[r2SCAN+rVV10] MnTa2S6 [C2/m], at 300 kelvin: cubic-to-harmonic force ratio in percent at classical thermal displacements = 14, four-phonon percentage of the total scattering rate of heat-carrying phonons = 4, percentage contribution of tunneling to thermal conductivity = 1
[r2SCAN+rVV10] Pd(SO4)2 [C2/m], at 300 kelvin: cubic-to-harmonic force ratio in percent at classical thermal displacements = 13
[r2SCAN meta-GGA] gallium tantalate [C2/m], at 600 kelvin: cubic-to-harmonic force ratio in percent at classical thermal displacements = 18, four-phonon percentage of the total scattering rate of heat-carrying phonons = 11, percentage contribution of tunneling to thermal conductivity = 15
[r2SCAN meta-GGA] BaTi4(PO4)6 [R-3], at 300 K: cubic-to-harmonic force ratio in percent at classical thermal displacements = 12, four-phonon percentage of the total scattering rate of heat-carrying phonons = 17, percentage contribution of tunneling to thermal conductivity = 34
[r2SCAN meta-GGA] strontium dodecahydro-closo-dodecaborate [P31c], at 600 kelvin: cubic-to-harmonic force ratio in percent at classical thermal displacements = 22
[r2SCAN+U] NiMnTeO6 [P42nm], at 600 K: cubic-to-harmonic force ratio in percent at classical thermal displacements = 19, four-phonon percentage of the total scattering rate of heat-carrying phonons = 6, percentage contribution of tunneling to thermal conductivity = 4
[r2SCAN+rVV10] Ba4HfAs4 [P42/nmc], at 600 K: cubic-to-harmonic force ratio in percent at classical thermal displacements = 27, four-phonon percentage of the total scattering rate of heat-carrying phonons = 12, percentage contribution of tunneling to thermal conductivity = 24
[r2SCAN+U] SrNiTeO6 [P312], at 300 kelvin: cubic-to-harmonic force ratio in percent at classical thermal displacements = 13, four-phonon percentage of the total scattering rate of heat-carrying phonons = 5, percentage contribution of tunneling to thermal conductivity = 1